Calculated properties

Q: What does r2SCAN give for ScNb6Sn5 (R-3m)?
A: The states at the Fermi level is 0.37 per eV per atom.

Task: estimate the r2SCAN result for Co5Ni6Ir (Immm).
Answer: states at the Fermi level 0.63 per eV per atom